First-principles data

At the r²SCAN level, LaNiPdSnSb in P4/nmm shows an interband imaginary permittivity ε″ at 3 eV of 11 and an interband imaginary permittivity ε″ at 5 eV of 8.4.